PET-OMAD-S (machine-learned potential) gives MgAl4ZrN6 (Cm) a cell volume V of 275.9 Å³, a number of atoms in the cell of 24 and a volume per atom of 11.50 Å³.
r2SCAN gives Sr2NiIn2 (C2/m) a cell volume V of 573.2 Å³ and a number of atoms in the cell of 20.
r2SCAN gives Pb2O(SO4) (C2/m) a conventional cell volume (Z = 4) of 503.0 Å³.
PBEsol predicts that ZrWSi2 (Pmmm) has a volume of the unit cell (Z = 1) of 63.02 Å³.